Simulation summary

* glassy Al-Hf-O-N (cation ratio Al:Hf = 55:45, N/(N+O) = 0.46): r2SCAN+rVV10 (remark: a learned potential made the glass) density d 6.74 g cm⁻³
* PbLa2S4 (I-42d): r2SCAN ρ_calc 5.95 g cm⁻³, formation energy ΔEcp relative to the most competing phases 14 meV per atom, cohesion energy 5.19 eV per atom
* Ba2Pd4AgBi3 intermetallic (P-4m2, no. 115): r2SCAN+rVV10 ρ_calc 9.53 g cm⁻³
* La6RhZn2 intermetallic (P-62m, no. 189): r2SCAN ρ_calc 6.76 g cm⁻³
* ordered In0.5Al0.5O (Pna21, no. 33): r2SCAN ρ_calc 4.99 g cm⁻³, cohesion energy 5.17 eV per atom
* Li3PO4 (P-43n): r2SCAN ρ_calc 2.54 g cm⁻³, formation energy ΔEcp relative to the most competing phases 116 meV per atom, cohesion energy 4.91 eV per atom; vs observed: Li3PO4 (phase not stated): density = 2.45 g/cm³
* BT2 (Pnma, no. 62): r2SCAN ρ_calc 4.61 g cm⁻³, formation energy ΔEcp relative to the most competing phases 107 meV per atom, cohesion energy 6.49 eV per atom; vs observed: BaTi2O5 (monoclinic, C2): density = 5.2 g/cm³ (single crystal)
* ordered Sn0.25Si0.75O2 (Immm, no. 71): PBEsol ρ_calc 5.122 g cm⁻³, avg. NN distance rNN 1.804 angstrom, unit-cell parameter a 5.661 angstrom, cell length b 6.058 angstrom, lattice constant c 6.257 angstrom, mean interatomic distance between silicon and its 6 nearest neighbouring atoms 1.819 angstrom
* LiSr2BiO (lithium strontium bismuth oxide) (P4/mmm, no. 123): HSE06 ρ_calc 5.638 g cm⁻³, avg. NN distance rNN 2.624 angstrom, unit-cell parameter a 5.126 angstrom, lattice constant c 4.563 angstrom, Bi-site bond length averaged over the 12 nearest neighbours 3.496 angstrom
* Ta3Mo2C4 (tantalum molybdenum carbide) (P-3m1, no. 164): r2SCAN ρ_calc 12.43 g cm⁻³, cohesion energy 7.76 eV per atom, D(EF) 0.423 per eV per atom
* CuPtS2 (copper platinum sulfide) (P-4m2, no. 115): r2SCAN+rVV10 ρ_calc 7.56 g cm⁻³, formation energy ΔEcp relative to the most competing phases 15 meV per atom, cohesion energy 4.49 eV per atom, D(EF) 0.38 per eV per atom
* SrCuFeO3 (strontium copper iron oxide) (Cmce, no. 64): r2SCAN+U ρ_calc 4.69 g cm⁻³
* Ga6Ge2BiAs3 (Cm): r2SCAN ρ_calc 5.71 g cm⁻³, formation energy ΔEcp relative to the most competing phases 89 meV per atom, cohesion energy 3.12 eV per atom, D(EF) 0.25 per eV per atom
* amorphous Si71Y20La9 oxynitride with 32% N: r2SCAN+rVV10 (remark: a learned potential made the glass) volumetric mass density 3.657 g cm⁻³, modulus of elasticity in tension 110.648 GPa, mean number of nearest neighbours around a cation 4.716, mean bond length 1.974 angstrom, formation energy E_f -2.564 eV per atom
* amorphous Sn55In22Al13Zn10 oxide: r2SCAN+rVV10 (remark: a learned potential made the glass) volumetric mass density 6.253 g cm⁻³, modulus of elasticity in tension 121 GPa, mean number of nearest neighbours around a cation 5.51, mean bond length 2.049 angstrom, formation energy E_f -1.92 eV per atom
* ordered InAs0.2P0.8 (R3m, no. 160): r2SCAN+rVV10 ρ_calc 4.94 g cm⁻³, formation energy ΔEcp relative to the most competing phases 4 meV per atom, cohesion energy 3.40 eV per atom
* tricobalt diphosphide (P-4m2, no. 115): r2SCAN ρ_calc 7.05 g cm⁻³
* glassy Si-Y-Mg-O-N (cation ratio Si:Y:Mg = 80:14:6, N/(N+O) = 0.5): r2SCAN+rVV10 (remark: a learned potential made the glass) density d 3.19 g cm⁻³
* lead niobate (R3, no. 146): r2SCAN ρ_calc 6.57 g cm⁻³; vs observed: PbNb2O6 (phase not stated): density = 6.6 g/cm³ (298 K)
* glassy Ga0.5Ge0.3W0.2Ox: r2SCAN+rVV10 (remark: a learned potential made the glass) volumetric mass density 4.864 g cm⁻³, modulus of elasticity in tension 61.7 GPa, mean number of nearest neighbours around a cation 4.51, mean bond length 1.839 angstrom, formation energy E_f -1.95 eV per atom
* Sc3NbC3 (scandium niobium carbide) (Pm-3m, no. 221): r2SCAN ρ_calc 4.60 g cm⁻³, formation energy ΔEcp relative to the most competing phases 23 meV per atom, cohesion energy 6.58 eV per atom, D(EF) 0.14 per eV per atom
* Hg2BeSeTe2 (P3m1, no. 156): r2SCAN ρ_calc 7.029 g cm⁻³, avg. NN distance rNN 2.587 angstrom, unit-cell parameter a 4.329 angstrom, lattice constant c 10.84 angstrom, Be-site bond length averaged over the 4 nearest neighbours 2.520 angstrom
* Ba5V5O14 (barium vanadium oxide) (P1, no. 1): r2SCAN+U ρ_calc 5.71 g cm⁻³
* Na4Cd3V3O12Cl (P-43n, no. 218): r2SCAN ρ_calc 3.13 g cm⁻³, formation energy ΔEcp relative to the most competing phases 73 meV per atom, cohesion energy 4.59 eV per atom
* PrAuCd intermetallic (P-62m, no. 189): r2SCAN ρ_calc 10.18 g cm⁻³, formation energy ΔEcp relative to the most competing phases -39 meV per atom, D(EF) 0.78 per eV per atom
* CeNi(BO3)2 (R-3, no. 148): r2SCAN+U ρ_calc 4.95 g cm⁻³, formation energy ΔEcp relative to the most competing phases 29 meV per atom
* ScSiSe (P4/nmm): r2SCAN ρ_calc 4.47 g cm⁻³, formation energy ΔEcp relative to the most competing phases 165 meV per atom, cohesion energy 4.87 eV per atom, D(EF) 0.35 per eV per atom
* zirconium diarsenide (P4/nmm, no. 129): r2SCAN ρ_calc 6.92 g cm⁻³, formation energy ΔEcp relative to the most competing phases 25 meV per atom, cohesion energy 4.74 eV per atom, D(EF) 0.34 per eV per atom
* Sc2Ta3Ir5 intermetallic (P21/m, no. 11): r2SCAN ρ_calc 16.26 g cm⁻³, formation energy ΔEcp relative to the most competing phases 32 meV per atom, cohesion energy 7.56 eV per atom, D(EF) 0.41 per eV per atom
* glassy B-Si-Al-O-N (cation ratio B:Si:Al = 42:40:18, N/(N+O) = 0.48): r2SCAN+rVV10 (remark: a learned potential made the glass) volumetric mass density 2.532 g cm⁻³, modulus of elasticity in tension 133.362 GPa, mean number of nearest neighbours around a cation 3.590, mean bond length 1.623 angstrom, formation energy E_f -1.894 eV per atom
* glassy GeBiOx (Ge:Bi = 79:21): r2SCAN+rVV10 (remark: a learned potential made the glass) volumetric mass density 4.895 g cm⁻³, modulus of elasticity in tension 49.159 GPa, mean number of nearest neighbours around a cation 4.290, mean bond length 1.877 angstrom, formation energy E_f -1.658 eV per atom
* pyrochlore Ca2Ir2O7: r2SCAN ρ_calc 7.24 g cm⁻³